- Ba₀.₅Pb₀.₅HfO₃/YIn₀.₅Lu₀.₅O₃, strained to PbSnO₃ (001): a dielectric-dependent hybrid+SOC (remark: this method failed a lab check: barrier for electrons) electron barrier from the first layer into the second 1.607 eV
- BaAg2SiSe3S [P1]: r²SCAN+rVV10 isochoric specific heat at 298 K 0.286 J/(g K)